[PBEsol+DMFT] TbTiSi in No. 129, (1 0 0) facet, 4.0 Å thick: Sommerfeld constant = 23.718 mJ/(mol K²)
[PBEsol+DMFT] TaNi2Zn in No. 123: Sommerfeld constant = 5.960 mJ/(mol K²)
[PBEsol+DMFT] HfTi2Zn3 in No. 123: Sommerfeld constant = 3.810 mJ/(mol K²)
[PBEsol+DMFT] Ti2HfMoC4 in P2/m: Sommerfeld constant = 7.808 mJ/(mol K²)
[PBEsol+DMFT] MnFeAgAl3 in No. 139: Sommerfeld constant = 83.22 mJ/(mol K²)
[PBEsol+DMFT] Heusler Rh2NiSn, (1 1 0) facet, 6.5 Å thick: Sommerfeld constant = 24.408 mJ/(mol K²)
[PBEsol+DMFT] Ni4Cd3Al in I4/mmm: Sommerfeld constant = 14.120 mJ/(mol K²)
[PBEsol+DMFT] molybdenum monoboride (MoB) in No. 141, P = 6 GPa: Sommerfeld constant = 1.584 mJ/(mol K²); vs experiment: MoB (phase not stated) at ambient pressure: Sommerfeld coefficient = 2.32 mJ/(mol K²)
[PBEsol+DMFT] NbTi2Te6 in No. 12, two-dimensional crystal, layer count 1: Sommerfeld constant = 17.082 mJ/(mol K²)
[PBEsol+DMFT] CrV2CN2 in No. 69, (001)-plane biaxial strain: +0.5%: Sommerfeld constant = 20.928 mJ/(mol K²)
[PBEsol+DMFT] MoAu2Cu in No. 123: Sommerfeld constant = 6.760 mJ/(mol K²)
[PBEsol+DMFT] LaMnSi in No. 129, at the lattice parameters of LaMnGe: Sommerfeld constant = 39.12 mJ/(mol K²)